formula & symmetry & case & functional & remark & result \\
\hline
PbAlO(BO3) & Pnma & - & r2SCAN shifted to the HSE06 gap & - & refractive index in the long-wavelength limit 1.97; optical permittivity ε_opt 3.90; refractive index n (λ = 589 nm) 2.03; birefringence Δn at long wavelengths 0.100; Δn at 589 nm 0.125; Abbe number Vd 27 \\
MgHfO3 & R3c & - & r2SCAN0 & - & enthalpy of formation -3.50 eV atom⁻¹ \\
Cs2NaAlF6 & Fm-3m & - & B3LYP & - & frequency of the lowest Γ-point optical mode (negative values denote imaginary frequencies) 81.89 cm-1 \\
CsH2PO3Se & #8 & - & HSE06 & - & calculated VBM–CBM gap 5.07 eV \\
YRhTe & #216 & mobile holes (h⁺) & r2SCAN+SOC & The undoped crystal's own electrons and holes change the coefficient by 10 μV/K or more up to 10¹⁹ per cm³ at 900 K, and the second set's often at heavier doping and lower temperature too. Those values hang on the gap, and on giving electrons and holes the same relaxation time. r2SCAN usually makes a gap too narrow. HSE06 gives these bands a gap of 0.79 eV & thermoelectric power (TEP) at 600 K with doping of 1e+18 per cubic centimetre 483 uV/K; thermoelectric power (TEP) at 600 K with doping of 1e+19 per cubic centimetre 300 uV/K; thermoelectric power (TEP) at 600 K with doping of 1e+20 per cubic centimetre 143 uV/K; thermoelectric power (TEP) at 600 K with doping of 1e+21 per cubic centimetre 60 uV/K \\
Ba2GeSe4 & #11 & +2% equibiaxial strain in (100) & PET-OMAD-S (machine-learned potential) & - & energy relative to the unstrained structure 2.814 meV atom⁻¹; average of the two in-plane principal stresses (tension taken as positive) 0.728 GPa \\
Ca2NiPtO6 & #12 & - & r2SCAN+U & - & Pt–O nearest-neighbor distance 1.96 Å; Ni–O nearest-neighbor distance 2.01 Å; Ca–O nearest-neighbor distance 2.28 Å \\
La2MgRh4Sb3 & #115 & - & r²SCAN & - & product of resistivity and electron mean free path along the least favourable axis 55.1 ×10⁻¹⁶ Ω m² \\